Simulation summary

formula, space group, system, theory, result
Ba4Sn3MoO12, I4/mmm, -, r²SCAN+U shifted to the HSE06 gap, "RI (long-wavelength limit) 2.09; electronic part of the relative permittivity (εel) 4.37; refractive index at a wavelength of 589 nm 2.15; double refraction at long wavelengths 0.037; birefringence (λ = 589 nm) 0.047; E_onset (direct absorption, α = 1/μm) 3.41 eV"
La7Pt5Ag, "Cmcm, #63", -, r2SCAN, bare plasma frequency ωpl 2.26 eV; Fermi velocity vF (rms) 2.93 ×10⁵ m/s; λ × ρ0 30.7 ×10⁻¹⁶ Ω m²; minimum plasma energy ħω_p 1.98 eV; highest plasma frequency ωp in any direction 2.40 eV; product of bulk resistivity and mean free path (ρ0λ) along the optimal axis 27.2 ×10⁻¹⁶ Ω m²
Ca2Cu7Zn3, "P2/m, #10", -, r2SCAN, interband contribution to ε2 at 0.5 eV 100; interband contribution to ε2 at 0.75 eV 36; interband contribution to ε2 at 1 eV 22; interband contribution to ε2 at 1.25 eV 17; interband contribution to ε2 at 1.5 eV 11; interband contribution to ε2 at 2 eV 5.6
Zn5Se3STe, "Cm, #8", -1% equibiaxial strain in (001), r2SCAN, static dielectric constant κ 9.6
PuRhH3, "Pm-3m, #221", -, r2SCAN, saturation magnetisation μ_0M_s 1.29 T; spin polarization ratio at the Fermi level 74 %
Tl3YCl6, "C2, #5", -, r²SCAN+rVV10, hole effective mass at 18° from the a axis 1.9 m_e; hole effective mass along the b axis 2.4 m_e; valence-band hole effective mass at an angle of 18° to the reciprocal axis c* 5.8 m_e
Fe2Ti3V(PO4)6, "P1, #1", -, HSE06, largest magnitude of the magnetisation integrated over one Fe-centred atomic sphere 3.56 Bohr magnetons; largest magnitude of the magnetisation integrated over one V-centred atomic sphere 1.52 Bohr magnetons; largest magnitude of the magnetisation integrated over one Ti-centred atomic sphere 0.68 Bohr magnetons
ZrNiCuZn, "F-43m, #216", -, r2SCAN, formation energy -0.29 eV/atom